When MgV2O3 (P-3m1) is calculated with r2SCAN+U, the largest local moment is 2.17 μB, the Js is 0.00 T and the lowest energy among non-FM spin configurations, referenced to FM is -288 meV per magnetic atom.
When Sc₆TaTe₇I₇ (R32) is calculated with optB86b-vdW (remark: the magnetic order is undecided), the largest local moment is 0.85 μB, the Js is 0.03 T and the magnitude of the spin polarization at the Fermi level is 99 %.
We ran DFT (r2SCAN) on MnNiAs (P6̄2m) and found that its largest local moment is 3.79 μB, its Js is 0.00 T, its magnitude of the spin polarization at the Fermi level is 0.00 % and its lowest energy among non-FM spin configurations, referenced to FM is -24 meV per magnetic atom.
We ran BEEF-vdW on perovskite GdRhO₃ (remark: the magnetic order is undecided) and found that its largest local moment is 6.80 μB, its Js is 0.00 T and its lowest energy among non-FM spin configurations, referenced to FM is -1 meV per magnetic atom.
We ran r2SCAN+U on lithium manganese(III,IV) oxide (Pnma) and found that its largest local moment is 3.31 μB, its Js is 1.22 T and its lowest energy among non-FM spin configurations, referenced to FM is 5.3 meV per magnetic atom.
When La₃O₅ (P6₃/mcm) is calculated with DFT (r2SCAN), the largest local moment is 0.42 μB, the Js is 0.00 T and the lowest energy among non-FM spin configurations, referenced to FM is -18 meV per magnetic atom.
We ran DFT (r2SCAN) on MnPd₃Zn₂ (P2/m) and found that its largest local moment is 4.12 μB, its Js is 0.00 T, its magnitude of the spin polarization at the Fermi level is 0.00 % and its lowest energy among non-FM spin configurations, referenced to FM is -104 meV per magnetic atom.
We ran DFT (r2SCAN) on Ag₈Ru₈O₂₇ (P4̄m2) and found that its largest local moment is 1.13 μB, its Js is 0.00 T, its magnitude of the spin polarization at the Fermi level is 0.00 % and its lowest energy among non-FM spin configurations, referenced to FM is -23 meV per magnetic atom.
When CrFeP (P6̄2m) is calculated with DFT (r2SCAN), the largest local moment is 2.69 μB, the Js is 0.00 T, the magnitude of the spin polarization at the Fermi level is 0.00 % and the lowest energy among non-FM spin configurations, referenced to FM is -85 meV per magnetic atom.
When AuVCl₆ (R3̄) is calculated with r2SCAN+U+rVV10, the largest local moment is 1.71 μB, the Js is 0.00 T and the lowest energy among non-FM spin configurations, referenced to FM is -9 meV per magnetic atom.
We ran DFT (r2SCAN) on YZn₂MoO₆ (Pc) and found that its largest local moment is 0.80 μB, its magnitude of the spin polarization at the Fermi level is 68 % and its lowest energy among non-FM spin configurations, referenced to FM is -42 meV per magnetic atom.
When Lu3Co11B4 (P6/mmm) is calculated with DFT (r2SCAN) (remark: the magnetic order is undecided), the largest local moment is 1.96 μB, the Js is 0.60 T, the magnitude of the spin polarization at the Fermi level is 55 % and the lowest energy among non-FM spin configurations, referenced to FM is 2 meV per magnetic atom.
When Zn₂PdIrS₅ (Pm) is calculated with r2SCAN+rVV10 (remark: the magnetic order is undecided), the largest local moment is 0.19 μB, the Js is 0.00 T, the magnitude of the spin polarization at the Fermi level is 0.00 % and the lowest energy among non-FM spin configurations, referenced to FM is -2 meV per magnetic atom.
We ran r2SCAN+rVV10 on ScCoBi7 (C2/m) (remark: the magnetic order is undecided) and found that its largest local moment is 1.50 μB, its Js is 0.05 T, its magnitude of the spin polarization at the Fermi level is 12 % and its lowest energy among non-FM spin configurations, referenced to FM is 0.0 meV per magnetic atom.
When La₄MgMo₂O₁₂ (P1̄) is calculated with r2SCAN+U, the largest local moment is 0.49 μB, the Js is 0.00 T and the lowest energy among non-FM spin configurations, referenced to FM is -1 meV per magnetic atom.
When Mn2NSe (I-42d) is calculated with DFT (r2SCAN), the largest local moment is 3.40 μB, the Js is 0.00 T, the magnitude of the spin polarization at the Fermi level is 0.00 % and the lowest energy among non-FM spin configurations, referenced to FM is -127 meV per magnetic atom.
We ran DFT (r2SCAN) on RuO3 (Ama2) and found that its largest local moment is 0.52 μB, its Js is 0.00 T and its lowest energy among non-FM spin configurations, referenced to FM is -107.5 meV per magnetic atom.
When Ti₃Tl (I4/mmm) is calculated with DFT (r2SCAN), the largest local moment is 0.81 μB, the Js is 0.00 T and the magnitude of the spin polarization at the Fermi level is 0.00 %.
When Sc₂IrO₅ (C2/c) is calculated with DFT (r2SCAN), the largest local moment is 0.32 μB, the Js is 0.00 T and the lowest energy among non-FM spin configurations, referenced to FM is -22 meV per magnetic atom.
When Ba₇YAl₁₆O₃₂ (P1) is calculated with r2SCAN0 (remark: the magnetic order is undecided), the largest local moment is 0.17 μB and the Js is 0.01 T.
When HgMn₆O₁₃ (P1̄) is calculated with r2SCAN+U (remark: the magnetic order is undecided), the largest local moment is 2.71 μB.
We ran r2SCAN+U on Cs₂NiO₂ (I4/mmm) and found that its largest local moment is 1.34 μB, its Js is 0.00 T and its lowest energy among non-FM spin configurations, referenced to FM is -3 meV per magnetic atom.
We ran r2SCAN+U on ordered Sr₀.₅Ca₀.₅V₂O₄ (C2) and found that its largest local moment is 1.48 μB, its Js is 0.00 T and its lowest energy among non-FM spin configurations, referenced to FM is -54 meV per magnetic atom.
When Y₁₆PdAl₁₅O₄₈ (P1̄) is calculated with DFT (PBEsol) (remark: the magnetic order is undecided), the largest local moment is 0.51 μB, the Js is 0.01 T and the lowest energy among non-FM spin configurations, referenced to FM is 0.0 meV per magnetic atom.